Simulation summary

Task: estimate the DFT-r2SCAN result for AgPd$_{4}$P [C2/c].
Answer: imaginary part of the dielectric constant due to interband transitions at 3 eV 10 and imaginary part of the dielectric constant due to interband transitions at 5 eV 6.5

Q: What does DFT-r2SCAN give for AgMg$_{6}$Sc [P4/mmm]?
A: The imaginary part of the dielectric constant due to interband transitions at 3 eV is 9.5 and the imaginary part of the dielectric constant due to interband transitions at 5 eV is 1.8.

Q: What does DFT-r2SCAN give for CuIr$_{2}$La$_{2}$ [Immm]?
A: The imaginary part of the dielectric constant due to interband transitions at 0.5 eV is 29, the imaginary part of the dielectric constant due to interband transitions at 0.75 eV is 40, the imaginary part of the dielectric constant due to interband transitions at 1 eV is 29, the imaginary part of the dielectric constant due to interband transitions at 1.25 eV is 21, the imaginary part of the dielectric constant due to interband transitions at 1.5 eV is 18 and the imaginary part of the dielectric constant due to interband transitions at 2 eV is 19.

Q: What does DFT-r2SCAN give for Cu$_{6}$La$_{2}$P$_{3}$ [P$\bar{6}$2m]?
A: The imaginary part of the dielectric constant due to interband transitions at 3 eV is 14 and the imaginary part of the dielectric constant due to interband transitions at 5 eV is 8.2.

Q: What does DFT-r2SCAN give for AuPtLa [Imm2]?
A: The imaginary part of the dielectric constant due to interband transitions at 0.5 eV is 71, the imaginary part of the dielectric constant due to interband transitions at 0.75 eV is 38, the imaginary part of the dielectric constant due to interband transitions at 1 eV is 22, the imaginary part of the dielectric constant due to interband transitions at 1.25 eV is 16, the imaginary part of the dielectric constant due to interband transitions at 1.5 eV is 14 and the imaginary part of the dielectric constant due to interband transitions at 2 eV is 12.

Q: What does DFT-r2SCAN give for Zn$_{4}$ZrSc$_{5}$ [P4/mmm]?
A: The imaginary part of the dielectric constant due to interband transitions at 3 eV is 12 and the imaginary part of the dielectric constant due to interband transitions at 5 eV is 6.0.

Q: What does DFT-r2SCAN give for Y3IrIn5 [P-62m]?
A: The imaginary part of the dielectric constant due to interband transitions at 0.5 eV is 41, the imaginary part of the dielectric constant due to interband transitions at 0.75 eV is 29, the imaginary part of the dielectric constant due to interband transitions at 1 eV is 23, the imaginary part of the dielectric constant due to interband transitions at 1.25 eV is 18, the imaginary part of the dielectric constant due to interband transitions at 1.5 eV is 17 and the imaginary part of the dielectric constant due to interband transitions at 2 eV is 20.

Task: estimate the DFT-r2SCAN result for Y$_{3}$Se$_{2}$S [Immm].
Answer: imaginary part of the dielectric constant due to interband transitions at 3 eV 1.5 and imaginary part of the dielectric constant due to interband transitions at 5 eV 5.2